tetragonal ordered In0.2Al0.8Sb [I-4m2], biaxial ε∥ = -2.4%, (001) plane by PBEsol -> volume 29.5 Å³/atom
orthorhombic AlF6SrTl [Imma] by r²SCAN -> volume 15.8 Å³/atom
layered LiMoO2 [R-3m], 4 GPa by PBEsol -> lowest optical phonon at the zone centre (negative if imaginary) 283.0 cm⁻¹
orthorhombic Cl2Co2O5Sr3 [Imm2] by r²SCAN -> Neel temperature 491 K, mean field temperature 1030 K, Curie Weiss temperature -920 K, magnon bandwidth 158 meV, fastest magnon speed 64 km/s
tetragonal In7Ir2Y [I4/mmm] by r²SCAN -> states at the Fermi level 0.47 per eV per atom
orthorhombic CrI2O10Th [P212121] by r²SCAN -> bulk modulus 39 GPa
Sc10In3Sb3 [P-62m], Hf substituting for Sc (next to 3 In, 3 Sb and 2 Sc), 1 in 20 by HSE06 -> density of states within about 0.4 eV of the Fermi level 0.521 states/eV per atom
Zr6NbIr5 [Cmmm] by r²SCAN -> states at the Fermi level per eV per atom of its element (Zr 4d) 0.39, states at the Fermi level per eV per atom of its element (Nb 4d) 0.44, states at the Fermi level per eV per atom of its element (Ir 5d) 0.47
tetragonal Nb3Ti2 [I4/mmm] by r2SCAN, from the Fermi surface -> mean plasma frequency 4.45 eV
monoclinic Nb2V2W3 [C2/m] by r²SCAN (remark: metallic, and in good metals electrons carry most of the heat) -> bulk over shear modulus 3.68, longitudinal sound speed 4.99 km/s, transverse sound speed 2.23 km/s, mean sound speed 2.51 km/s, Debye temperature 299 K, minimum lattice thermal conductivity 0.84 W/(m K)
Ge2TeSe [R-3m], (10-14) surface, ending in Ge2TeSe over Ge2TeSe by r²SCAN -> tensile surface stress averaged over directions -1.1 N/m
orthorhombic GaGeNaTe3 [Cmcm] by r2SCAN+rVV10 -> electrons per atom (filled shells, Ga 4s) 1.2, band centre from the Fermi level (filled shells, Ga 4s) -7.45 eV, electrons per atom (filled shells, Ga 4p) 1.9, electrons per atom (filled shells, Ge 4s) 1.9, band centre from the Fermi level (filled shells, Ge 4s) -7.11 eV, electrons per atom (filled shells, Ge 4p) 2.0